With PBEsol, we obtain for SnSi$_{4}$C$_{5}$ (space group R3m) a cell volume V (hexagonal axes, 30 atoms) of 341.8 Å³.
Calculations on TaC (space group P63/mmc) with PBEsol yield a cell volume V (Z = 4) of 87.28 Å³.
Calculations on Rb$_{2}$Gd$_{4}$Pd$_{2}$O$_{9}$ (space group C2/m) with r2SCAN yield a cell volume V of 527.7 Å³ and a number of formula units Z of 2.
Calculations on Co$_{2}$RuSi (space group Fm-3m) with PBE yield a cell volume V of 192.1 Å³ and a number of atoms in the cell of 16.
Calculations on cristobalite-type BPO4 (space group I-4) with PET-OMAD-S (machine-learned potential) yield a cell volume V of 128.5 Å³, a number of formula units Z of 2 and a volume per atom of 10.71 Å³.
Calculations on Na$_{2}$TaNbO$_{6}$ (space group Amm2) with PBE yield a cell volume V of 253.4 Å³ and a number of formula units Z of 2.
With PBE+U, we obtain for Ni$_{2}$Te$_{2}$O$_{9}$ (space group Fdd2) a cell volume V (Z = 8) of 1326 Å³.
With HSE12s, we obtain for Y3As2Se (space group C2/m) a cell volume V of 290.9 Å³ and a number of formula units Z of 2.
With PBEsol, we obtain for ScAg$_{5}$ (space group C2/m) a cell volume V of 207.0 Å³, a number of atoms in the cell of 12 and a volume per atom of 17.25 Å³.
Calculations on Mg3Al4 (space group C2/m) with PET-MAD-S 1.6 (machine-learned potential) yield a cell volume V (14 atoms) of 257.3 Å³.
Calculations on CuHgSbTeSe$_{2}$ (space group Cmc2$_{1}$) with r²SCAN+rVV10 yield a cell volume V of 651.4 Å³, a number of formula units Z of 4 and a volume per atom of 27.14 Å³.
With SevenNet-l3i5 (machine-learned potential), we obtain for WMo$_{2}$ (space group Fmmm) a cell volume V (12 atoms) of 192.2 Å³.
With r²SCAN+rVV10, we obtain for Ru$_{2}$O$_{2}$(SO$_{4}$) (space group P4$_{2}$/mbc) a cell volume V (36 atoms) of 415.8 Å³.
Calculations on Sc$_{3}$NiPt$_{2}$Sn$_{3}$ (space group P-62m) with r2SCAN yield a cell volume V (Z = 1) of 168.1 Å³.
With PBE, we obtain for zinc-blende aluminium antimonide a cell volume V (Z = 4) of 241.1 Å³.
Calculations on CdIn2SiN4 (space group Pmn21) with r2SCAN yield a cell volume V (16 atoms) of 218.1 Å³.